Calculations on MgRuAl₄ [Pmma] with DFT (r2SCAN) yield an elastic constant (C11) of 233 GPa, an elastic constant (C12) of 58.4 GPa, an elastic constant (C13) of 53.9 GPa, an elastic constant (C22) of 128 GPa, an elastic constant (C23) of 64.4 GPa and an elastic constant (C33) of 205 GPa. With DFT (r2SCAN), we obtain for Sr₃Rh₄Zn₂ [C2/m] an elastic constant (C44) of 35.7 GPa, an elastic constant (C55) of 24.7 GPa, an elastic constant (C66) of 22.2 GPa, an elastic constant (C15) of -8.5 GPa, an elastic constant (C25) of 14.7 GPa and an elastic constant (C35) of 15.3 GPa. Calculations on Mg4PtCu [I422] with DFT (r2SCAN) yield an elastic constant (C11) of 99.6 GPa, an elastic constant (C12) of 74.2 GPa, an elastic constant (C13) of 42.4 GPa, an elastic constant (C33) of 140 GPa, an elastic constant (C44) of 34.7 GPa and an elastic constant (C66) of 41.7 GPa. Calculations on Ca8La [I4/mmm] with DFT (r2SCAN) yield an elastic constant (C11) of 41.2 GPa, an elastic constant (C12) of -1.3 GPa, an elastic constant (C13) of 15.4 GPa, an elastic constant (C33) of 26.6 GPa, an elastic constant (C44) of 16.6 GPa and an elastic constant (C66) of 2.5 GPa.